DFT-r2SCAN predicts that TaNi₂B₄ (Immm, no. 71) (at 1.5 GPa) has a maximum first-shell B–neighbour separation r_max of 1.838 Å and a relative volume change of -0.531 %.